Simulation summary

Q: What does HSE06 hybrid DFT give for AlLaBaO4 (#19)?
A: The unit-cell volume is 416.4 Å³, the number of formula units Z is 4 and the volume per atom is 14.87 Å³.

Task: estimate the PET-OMat-S (machine-learned potential) result for Ge2SiN4 (#160).
Answer: unit-cell volume (hexagonal axes, 42 atoms) 403.2 Å³

Q: What does r2SCAN meta-GGA give for CoPt2W (#65)?
A: The unit-cell volume (8 atoms) is 115.4 Å³ and the volume per atom is 14.42 Å³.

Q: What does GFN1-xTB (tight binding) give for ordered Si0.125Ge0.875 (#25)?
A: The unit-cell volume (8 atoms) is 192.4 Å³.

Q: What does r2SCAN meta-GGA give for MnCr2 (#63)?
A: The unit-cell volume (Z = 4) is 132.6 Å³.

Task: estimate the MACE-MPA-0 (machine-learned potential) result for K2UO4 (I4/mmm).
Answer: unit-cell volume 257.2 Å³, number of atoms in the cell 14 and volume per atom 18.37 Å³

Q: What does DFT (PBEsol) give for ZnCdSSe (#25)?
A: The unit-cell volume (4 atoms) is 93.71 Å³ and the volume per atom is 23.43 Å³.

Task: estimate the DFT (PBE) result for orthorhombic SnTi3.
Answer: unit-cell volume (16 atoms) 287.7 Å³

Task: estimate the r2SCAN meta-GGA result for ZrAgZn (P63/mmc).
Answer: unit-cell volume 105.8 Å³, number of atoms in the cell 6 and volume per atom 17.64 Å³

Q: What does HSE06 hybrid DFT give for AgAuSb2Te2 (Cm) (remark: doubtful: it relaxed to a cell whose proportions differ from the given one's by over 8%)?
A: The unit-cell volume (12 atoms) is 346.0 Å³ and the volume per atom is 28.83 Å³.

Task: estimate the r2SCAN meta-GGA result for Pt6ZrHf (#166).
Answer: unit-cell volume (hexagonal axes) 776.6 Å³ and number of formula units Z 6

Task: estimate the r2SCAN+SOC result for Ti5Cu (P4/mmm).
Answer: unit-cell volume (Z = 1) 97.64 Å³

Task: estimate the r2SCAN meta-GGA result for CSi3O8 (#143).
Answer: unit-cell volume (12 atoms) 158.0 Å³

Q: What does DFT (PBE) give for body-centered cubic Ta?
A: The unit-cell volume is 36.62 Å³ and the number of atoms in the cell is 2.

Task: estimate the DFT (PBEsol) result for AlNbC2 (P63mc) (remark: doubtful).
Answer: unit-cell volume (8 atoms) 102.7 Å³ and volume per atom 12.84 Å³

Q: What does DFT (PBEsol) give for Al2MgGeN4 (#121)?
A: The unit-cell volume (Z = 2) is 177.4 Å³.

Q: What does r2SCAN+U give for NbFeCl6 (#5)?
A: The unit-cell volume (Z = 2) is 424.0 Å³.

Q: What does r2SCAN meta-GGA give for Pt3PdCo2 (#123)?
A: The unit-cell volume is 83.52 Å³, the number of atoms in the cell is 6 and the volume per atom is 13.92 Å³.

Task: estimate the r2SCAN meta-GGA result for Rb2LiGaF6 (Fm-3m).
Answer: unit-cell volume (40 atoms) 542.3 Å³

Q: What does PET-MAD-S 1.6 (machine-learned potential) give for Al3GaSc3N7 (#160)?
A: The unit-cell volume (hexagonal axes) is 408.0 Å³ and the number of formula units Z is 3.

Q: What does DFT (PBE) give for Pb4S3Se (#166)?
A: The unit-cell volume (hexagonal axes) is 667.4 Å³ and the number of formula units Z is 3.

Task: estimate the r2SCAN meta-GGA result for TaSr5KO8 (#71).
Answer: unit-cell volume (Z = 2) 510.0 Å³

Q: What does AM05 give for Nd2Te3 (#62)?
A: The unit-cell volume is 629.2 Å³, the number of formula units Z is 4 and the volume per atom is 31.46 Å³.

Task: estimate the HSE06 hybrid DFT result for Mg2PbSe2Te (Cmc21).
Answer: unit-cell volume 761.3 Å³ and number of formula units Z 4

Task: estimate the r2SCAN meta-GGA result for Sn5Cu3Sr2 (#72).
Answer: unit-cell volume 948.4 Å³, number of atoms in the cell 40 and volume per atom 23.71 Å³

Task: estimate the r2SCAN meta-GGA result for MnCa2N3 (#15).
Answer: unit-cell volume (Z = 8) 643.7 Å³ and volume per atom 13.41 Å³

Task: estimate the PET-MAD-S 1.6 (machine-learned potential) result for CsPH2 (#44).
Answer: unit-cell volume 211.1 Å³ and number of atoms in the cell 8

Task: estimate the r2SCAN+rVV10 result for TiCrTe4 (#12).
Answer: unit-cell volume (Z = 2) 321.7 Å³

Q: What does r2SCAN+D3(BJ)+SOC give for RuTa2 (#69)?
A: The unit-cell volume (Z = 4) is 195.1 Å³.

Task: estimate the r2SCAN meta-GGA result for Al2RuCo (#225).
Answer: unit-cell volume (16 atoms) 198.4 Å³ and volume per atom 12.40 Å³

Q: What does PET-OMAD-S (machine-learned potential) give for Na4AsI (#139)?
A: The unit-cell volume is 372.8 Å³ and the number of atoms in the cell is 12.

Q: What does DFT (PBE) give for WNb4C2N3 (#187)?
A: The unit-cell volume (Z = 1) is 109.6 Å³.